IrSF (P3m1), sheet, 2 layers by SevenNet-l3i5+D3(BJ) (machine-learned potential) => cleavage energy 0.49 J/m2
CoCl3 (R-3), isolated sheet, 2 layers by rev-vdW-DF2 => cleavage energy 0.25 J/m2